Simulation summary

At the DFT (PBEsol) level, Ag9Au in P4/mmm shows a unit cell volume (Z = 1) of 166.6 Å³. According to r2SCAN meta-GGA, CdSb2O4 in P4_2/mbc has a unit cell volume of 500.4 Å³ and a number of formula units Z of 4. According to MACE-MPA-0 (machine-learned potential), Ba2TaOsO6 in P4/mmm has a unit cell volume of 139.2 Å³ and a number of atoms in the cell of 10. According to r2SCAN meta-GGA, In2GaP3 in Imm2 has a unit cell volume (Z = 2) of 285.6 Å³ and a volume per atom of 23.80 Å³. According to r2SCAN meta-GGA, Mn2NF in Cmcm has a unit cell volume of 1147 Å³ and a number of formula units Z of 24. According to DFT (PBEsol), Pd2Co6GeSi7 in Pm has a unit cell volume of 197.1 Å³ and a number of formula units Z of 1. According to SevenNet-0+D3(BJ) (machine-learned potential), ScYO3 in C2/m has a unit cell volume (20 atoms) of 271.0 Å³. At the r2SCAN meta-GGA level, ScWC2 in P6_3/mmc shows a unit cell volume (8 atoms) of 88.56 Å³.